Calculated properties

DFT-PBEsol predicts that Ti2Os (space group P-3m1) has a lowest optical phonon frequency at Γ (imaginary shown as negative) of 134.2 cm-1.

optB88-vdW predicts that AgRhS2 (space group R-3m) has a lowest optical phonon frequency at Γ (imaginary shown as negative) of 50.54 cm-1.

DFT-PBEsol predicts that LiFeTi2O6 (space group R3) (remark: not the ground state) has a lowest optical phonon frequency at Γ (imaginary shown as negative) of 201.2 cm-1.

DFT (r2SCAN) predicts that InGa6As7 (space group R3m) has a lowest optical phonon frequency at Γ (imaginary shown as negative) of 33.06 cm-1, an isotropic average of the lattice thermal conductivity tensor at 300 K of 22.03 W/(m·K), an in-plane (⊥ c) lattice thermal conductivity at 300 K of 25.12 W/(m·K), a κL,c(300 K) of 15.85 W/(m·K) and an average κL at 300 K (isotopically pure) of 22.38 W/(m·K).